CuAu-ordered GaAlN2 [P-4m2] by LDA => theoretical direct gap Eg,dir 2.967 eV
V3Mo2Cr4 [P-3m1, trigonal], applied [1-100]–[11-20] shear of +3% by r²SCAN => theoretical VBM–CBM gap 0.00 eV
Er(OH)2Cl [P21/m, monoclinic], calculated at 300 K by r2SCAN+rVV10 => median velocity of phonons carrying heat along the best-conducting direction 1.9 km/s, median phonon scattering time for heat-carrying modes in the direction of best heat conduction 6.6 ps
Sn3Ge5Se8 [Cm, monoclinic], ordered Cm structure with 25% unlike-atom pairs by PET-MAD-S 1.6 (machine-learned potential) (remark: doubtful: it includes the strain energy of another functional's geometry) => E_f -0.27 eV/atom
MgNbOsAl [F-43m, cubic] by PET-OMat-S (machine-learned potential) => Hill shear modulus 74.45 GPa, polycrystalline Young's modulus (Hill) 194.9 GPa, c11 225.8 GPa, c12 141.8 GPa, c44 109.2 GPa, Poisson's ratio from the Hill-averaged bulk and shear moduli 0.309
Pd7GaAs2Te2 [I4/mmm] by r²SCAN => Te 5p PDOS at EF (states/eV/Te atom) 0.53
TlTeS [P1] by GGA-PBEsol (remark: doubtful) => average high-frequency dielectric constant 18.89, directionally averaged long-wavelength refractive index 4.346
Sc3Mg3Pd2Pt [P-62m, hexagonal] by r²SCAN => second-order elastic constant C11 118 GPa, second-order elastic constant C12 78.3 GPa, second-order elastic constant C13 78.6 GPa, second-order elastic constant C33 111 GPa, second-order elastic constant C44 30.9 GPa
Mn2FeGa [P4/mmm, tetragonal] by r²SCAN (remark: doubtful: it relaxed to a cell whose proportions differ from the given one's by over 8%) => atomic volume 13.4 Å³ per atom
Ba2PtZrO6 [Fm-3m, cubic], point defect N_O by HSE06 => donor level (0/+) above Ev 1.05 eV, donor level (0/+) below Ec 2.26 eV, acceptor level (-/0) above Ev 1.58 eV, acceptor level (-/0) below Ec 1.73 eV
C15H13BrO5S [P-1, triclinic] by r2SCAN+rVV10 => E_f -0.23 eV/atom
K2BiNpO6 [Fm-3m, cubic] by HSE06 => theoretical VBM–CBM gap 2.05 eV